compound; symmetry; functional; surface energy per unit area [J/m²]
Al1 Ni1 O4 Sc1 (111); P4122, no. 91; r2SCAN+U; 1.9